Simulation summary

When delta′-SrSiO3 (absolute temperature 300 K) is calculated with r2SCAN, the lattice thermal conductivity within one 100 nm grain (a) is 1.9 W/(m K), the lattice thermal conductivity within one 100 nm grain (b) is 1.8 W/(m K) and the lattice thermal conductivity within one 100 nm grain (c) is 1.8 W/(m K).
When hexagonal Ba3Cr2WO9 (space group P63/mmc) (absolute temperature 600 K) is calculated with r2SCAN+U, the lattice thermal conductivity within one 100 nm grain (a) is 2.5 W/(m K), the lattice thermal conductivity within one 100 nm grain (b) is 2.5 W/(m K) and the lattice thermal conductivity within one 100 nm grain (c) is 2.7 W/(m K).
We ran r2SCAN on orthorhombic Gd7YO12 (space group I212121) (absolute temperature 300 K) and found that its lattice thermal conductivity within one 100 nm grain (a) is 4.3 W/(m K), its lattice thermal conductivity within one 100 nm grain (b) is 4.3 W/(m K) and its lattice thermal conductivity within one 100 nm grain (c) is 4.2 W/(m K).
We ran r2SCAN on rhombohedral Zn3Al2S6 (space group R3) (absolute temperature 600 K) and found that its lattice thermal conductivity within one 100 nm grain (a) is 2.8 W/(m K), its lattice thermal conductivity within one 100 nm grain (b) is 2.8 W/(m K) and its lattice thermal conductivity within one 100 nm grain (c) is 2.4 W/(m K).